Computed values

At the r²SCAN level, La2Pd4PtSn3 (space group #115) shows a width of hyperbolic range of 0.00 eV and a mean interband ε2 from 800 to 2500 nm of 32.
According to r²SCAN, ZrTiCSb (space group #164) has a width of hyperbolic range of 0.00 eV and a mean interband ε2 from 800 to 2500 nm of 35.
According to r²SCAN, Pt2Zn (space group #62) has a width of hyperbolic range of 0.00 eV and a mean interband ε2 from 800 to 2500 nm of 58.
At the r²SCAN level, Ag3GeI2F6 (space group #12) shows a width of hyperbolic range of 0.27 eV and a mean interband ε2 from 800 to 2500 nm of 2.5.
At the r²SCAN level, YNi2In2 (space group #129) shows a width of hyperbolic range of 0.00 eV and a mean interband ε2 from 800 to 2500 nm of 28.
At the r²SCAN level, La3Ni2IrZn3 (space group #189) shows a width of hyperbolic range of 0.00 eV and a mean interband ε2 from 800 to 2500 nm of 46.
At the r²SCAN level, Nb2PdPt (space group #65) shows a width of hyperbolic range of 0.00 eV and a mean interband ε2 from 800 to 2500 nm of 39.
According to r²SCAN, TaNb6W (space group #38) has a width of hyperbolic range of 0.00 eV and a mean interband ε2 from 800 to 2500 nm of 14.
According to r²SCAN, Ca3Ag3Au2 (space group P-62m) has a width of hyperbolic range of 0.00 eV and a mean interband ε2 from 800 to 2500 nm of 32.
At the r²SCAN level, Ag4In3Sn2 (space group C2/m) shows a width of hyperbolic range of 0.00 eV and a mean interband ε2 from 800 to 2500 nm of 57.
According to r²SCAN, Sr2Ir4Sn3Ge (space group P-4m2) has a width of hyperbolic range of 0.00 eV and a mean interband ε2 from 800 to 2500 nm of 39.
At the r²SCAN level, RhPdB (space group #43) shows a width of hyperbolic range of 0.00 eV and a mean interband ε2 from 800 to 2500 nm of 46.
According to r²SCAN, Y5BiS4 (space group #12) has a width of hyperbolic range of 0.00 eV and a mean interband ε2 from 800 to 2500 nm of 23.
According to r²SCAN, ZnGa11 (space group #191) has a width of hyperbolic range of 0.00 eV and a mean interband ε2 from 800 to 2500 nm of 101.
At the r²SCAN level, ZrMnAs2 (space group #129) shows a width of hyperbolic range of 0.00 eV and a mean interband ε2 from 800 to 2500 nm of 36.
According to r²SCAN, LaMgPtAu (space group #160) has a width of hyperbolic range of 0.00 eV and a mean interband ε2 from 800 to 2500 nm of 31.